Simulation summary

Formula  Space group  System  Method  Result
HfZr2O6  Cm  -  r²SCAN  lowest optical phonon frequency at Γ (imaginary shown as negative) 102.7 cm^-1; one-third of the trace of the high-frequency dielectric tensor 4.217; isotropically averaged refractive index n(λ → ∞) 2.053
PtAg<sub>3</sub>  Pm-3m, #221  under uniaxial strain of +2% in the [001] direction  MACE-MPA-0 (machine-learned potential)  lowest optical phonon frequency at Γ (imaginary shown as negative) 94.51 cm^-1
ScRhSi  P-62m, #189  -  GGA-PBEsol  lowest optical phonon frequency at Γ (imaginary shown as negative) 109.5 cm^-1
Cu<sub>2</sub>HgSiSe<sub>4</sub>  I-42m, #121  -  r²SCAN  lowest optical phonon frequency at Γ (imaginary shown as negative) 35.06 cm^-1; average κ<sub>L</sub> at 300 K 1.604 W/(m K); basal-plane (⊥ c) lattice thermal conductivity at T = 300 K 1.780 W/(m K); average lattice thermal conductivity of the isotopically pure crystal at 300 K 1.614 W/(m K)